First-principles data

SrEu2NpO6 (space group C2/m); r2SCAN; energy above hull: 85 meV/atom; cohesive energy: 6.01 eV/atom; states at Fermi level: 1.01 per eV per atom; unenhanced Sommerfeld coefficient: 23.8 mJ/(mol K²); density: 7.47 g/cm³; formation energy with spin-orbit coupling: -3.276 eV/atom